Task: estimate the DD-RSH-CAM with spin-orbit coupling result for ordered SrZr0.5Ti0.5B2O6 [R-3].
Answer: calculated minimum direct energy gap less the fundamental gap with the dielectric-dependent range-separated hybrid DD-RSH-CAM 0.11 eV

Task: estimate the DD-RSH-CAM result for magnesium sulfide (MgS) [P4_2/mnm].
Answer: calculated minimum direct energy gap less the fundamental gap with the dielectric-dependent range-separated hybrid DD-RSH-CAM 0.00 eV